sodium ruthenium oxide NaRuO₃ (#167)
functional: mTASK
remark: not the ground state
density of states within about 0.4 eV of the Fermi energy: 0.341 states/eV per atom
spin polarisation of the electronic states near the Fermi level: 56.66 %